First-principles data

According to r²SCAN, Ti2Nb (Pmmn) has a total magnetic moment per formula unit of 0.00 μB.
At the OFR2 level, AlFeOsTi (F$\bar{4}$3m, No. 216) (remark: another spin order may be lower) shows a total magnetic moment per formula unit of 0.85 μB.
According to r²SCAN, CaIn (Pm$\bar{3}$m, No. 221) has a total magnetic moment per formula unit of 0.00 μB.
At the r2SCAN+U level, AmCrO$_{4}$ (I4$_{1}$/amd, No. 141) shows a total magnetic moment per formula unit of 7.00 μB.
At the r²SCAN level, Be$_{3}$Ni$_{2}$Ti (P6/mmm, No. 191) shows a total magnetic moment per formula unit of 0.45 μB.
At the HSE06+D3 level, PPdS (Pbcn, No. 60) shows a total magnetic moment per formula unit of 0.00 μB.
At the r²SCAN level, B$_{4}$Os$_{4}$Pr (P4$_{2}$/n, No. 86) (remark: 4f moments left out) shows a total magnetic moment per formula unit of 0.00 μB.
According to vdW-DF-cx, Br$_{6}$CoSn (R$\bar{3}$, No. 148) (remark: another spin order may be lower) has a total magnetic moment per formula unit of 3.00 μB.
At the HSE level, Ni$_{3}$Pt (P6$_{3}$/mmc, No. 194) shows a total magnetic moment per formula unit of 3.29 μB.
At the r²SCAN level, Ac$_{2}$O$_{7}$Ti$_{2}$ (Fd$\bar{3}$m, No. 227) shows a total magnetic moment per formula unit of 0.00 μB.
At the DFT-LDA level, CoPd$_{2}$Pt$_{2}$ (I4/mmm, No. 139) shows a total magnetic moment per formula unit of 2.95 μB.
At the r²SCAN level, Sc$_{2}$Se$_{4}$Zn (Fd$\bar{3}$m, No. 227) shows a total magnetic moment per formula unit of 0.00 μB.